First-principles data

Calculations on TiW7 (P4/mmm) with the RPA on the bulk modulus (on r²SCAN's orbitals) yield a bulk modulus by the RPA of 288.5 GPa.

Calculations on triclinic C13H11NO4 (P-1, triclinic) with r²SCAN+rVV10 yield a mean Bader basin volume (C) of 9.2 Å³, a mean Bader basin volume (H) of 6.0 Å³, a mean Bader basin volume (O) of 15.9 Å³ and a mean Bader basin volume (N) of 16.5 Å³.